Calculated properties

NiAuSb4 [P4/mmm]
functional: GGA-PBEsol
volume of the conventional unit cell: 140.9 Å³
number of atoms in the cell: 6

CuNiSeS [P3m1]
functional: GGA-PBEsol
volume of the conventional unit cell (12 atoms): 199.2 Å³

ZrNb2Ge2 [P4/mbm]
functional: r²SCAN
volume of the conventional unit cell (10 atoms): 175.2 Å³

Ni2Ag6In [Immm]
functional: r²SCAN
volume of the conventional unit cell (18 atoms): 289.5 Å³